Computed values

MACE-MPA-0 (machine-learned potential) run on cubic caesium lead bromide (space group No. 221) finished: unit cell volume = 217.4 Å³, number of atoms in the cell = 5
DFT-r2SCAN run on calcium lanthanum gallium oxide (CaLaGa3O7) (space group No. 35) finished: unit cell volume (48 atoms) = 665.8 Å³, volume per atom = 13.87 Å³
GFN1-xTB (tight binding) run on In7P3As3Sb (space group Imm2) finished: unit cell volume = 788.5 Å³, number of formula units Z = 2
SevenNet-0 (machine-learned potential) run on Au2SO3 (space group No. 14) (remark: doubtful: it relaxed to a cell whose proportions differ from the given one's by over 8%) finished: unit cell volume (Z = 4) = 472.6 Å³, volume per atom = 19.69 Å³
DFT-PBEsol run on strontium iridium silicide (SrIr2Si2) (space group No. 139) finished: unit cell volume = 174.1 Å³, number of atoms in the cell = 10
PET-OMat-S (machine-learned potential) run on zinc silicon nitride (ZnSiN2) (space group No. 156) finished: unit cell volume (4 atoms) = 43.09 Å³
DFT-PBEsol run on ordered Hf0.5Zr0.5NbSi2 (space group No. 25) finished: unit cell volume = 132.3 Å³, number of atoms in the cell = 8
DFT-HSE06 run on lanthanum hafnium tantalum oxide (LaHfTaO6) (space group No. 19) finished: unit cell volume (36 atoms) = 480.6 Å³
DFT-r2SCAN run on calcium rhodium germanide (Ca3Rh6Ge5) (space group No. 59) finished: unit cell volume = 502.3 Å³, number of atoms in the cell = 28
DFT (LDA) run on Pd2AgSn (space group Fm-3m) finished: unit cell volume (16 atoms) = 256.0 Å³
PET-MAD-S 1.6 (machine-learned potential) run on copper lead arsenide (CuPb2As3) (space group No. 9) finished: unit cell volume (Z = 4) = 660.9 Å³, volume per atom = 27.54 Å³
DFT-r2SCAN run on Mo-Pd-Zn compound Mo2Pd9Zn (space group No. 123) finished: unit cell volume = 178.1 Å³, number of formula units Z = 1, volume per atom = 14.84 Å³
DFT-r2SCAN run on rubidium hexafluoroarsenate(V) (RbAsF6) (space group No. 148) finished: unit cell volume (hexagonal axes) = 360.8 Å³, number of atoms in the cell = 24, volume per atom = 15.03 Å³
PET-MAD-S 1.6 (machine-learned potential) run on indium gallium telluride (In3GaTe4) (space group No. 121) finished: unit cell volume = 511.4 Å³, number of formula units Z = 2, volume per atom = 31.96 Å³
PET-MAD-S 1.6+D3(BJ) (machine-learned potential) run on Ta3NbP4 (space group C2) finished: unit cell volume = 248.0 Å³, number of atoms in the cell = 16, volume per atom = 15.50 Å³
SCAN run on delta-TiH2 (space group Fm-3m) finished: unit cell volume = 84.99 Å³, number of formula units Z = 4, volume per atom = 7.082 Å³
DFT-r2SCAN run on CuMg2InSe4 (space group I-42m) finished: unit cell volume (16 atoms) = 406.9 Å³
DFT-PBEsol run on ordered SnTe0.5Se0.5 (space group No. 123) finished: unit cell volume (4 atoms) = 120.2 Å³
DFT-PBEsol run on SrRu2GeP (space group I4mm) finished: unit cell volume = 177.8 Å³, number of atoms in the cell = 10, volume per atom = 17.78 Å³
DFT-HSE06 run on Ni-Cu-Al compound NiCuAl (space group No. 63) finished: unit cell volume (Z = 4) = 142.2 Å³, volume per atom = 11.85 Å³
r2SCAN+rVV10 run on lanthanum bismuth oxide (LaBiO2) (space group No. 12) finished: unit cell volume (Z = 36) = 2935 Å³
r2SCAN+U+rVV10 run on thallium manganese bromide (Tl3MnBr5) (space group No. 140) finished: unit cell volume = 1126 Å³, number of atoms in the cell = 36
DFT-r2SCAN run on fcc wolfram finished: unit cell volume (4 atoms) = 64.83 Å³
SevenNet-0 (machine-learned potential) run on beryllium selenide (BeSe2) (space group No. 12) finished: unit cell volume = 111.6 Å³, number of atoms in the cell = 6, volume per atom = 18.59 Å³